Compound	Symmetry	System	Functional	Remark	Result
Tm2Mn2O7	Fd-3m	-	r2SCAN+U	-	conduction-band effective mass 1.00 mₑ
Sn0.125Cd0.875Se	P63mc, no. 186	random substitutional alloy	DFT-HSE06	The cell didn't keep the structure that is given, since its atoms moved up to 0.9 Å from their sites, so its values are those of a distorted form	calculated SOC-corrected band gap 1.30 eV
AgScP2S6	P-31c, no. 163	-	r2SCAN+rVV10	-	valence-band separation Ev1 − Ev2 0.00 eV
amorphous Al61Si23Y16 oxide	-	-	r2SCAN+rVV10	a learned potential made the glass	dens. 3.263 g/cc; Young's modulus 111.671 GPa; average cation coordination 4.637; average bond length 1.880 Å; formation energy per atom -3.245 eV per atom
MgCdSe2	P-4m2, no. 115	free holes	r2SCAN + spin-orbit coupling	-	thermopower at 900 K for a doping level of 1e+18 cm⁻³ 733 μV K⁻¹; thermopower at 900 K for a doping level of 1e+19 cm⁻³ 535 μV K⁻¹; thermopower at 900 K for a doping level of 1e+20 cm⁻³ 340 μV K⁻¹; thermopower at 900 K for a doping level of 1e+21 cm⁻³ 169 μV K⁻¹
Cs3YTh2Se6	C2/m	-	r2SCAN+rVV10	-	4d-projected local density of states at the Fermi level per eV per yttrium atom 1.08; 6d-projected local density of states at the Fermi level per eV per thorium atom 1.39; 5f-projected local density of states at the Fermi level per eV per thorium atom 0.43; 4p-projected local density of states at the Fermi level per eV per selenium atom 0.087
Mg3HfPd12	P4/mmm	-	DFT-r2SCAN	-	5d-projected local density of states at the Fermi level per eV per hafnium atom 0.52; 4d-projected local density of states at the Fermi level per eV per palladium atom 0.80
Y4P3	R-3m, no. 166	-	r2SCAN+rVV10	-	resistivity–mean free path product along the worst axis 191 ×10⁻¹⁶ Ω m²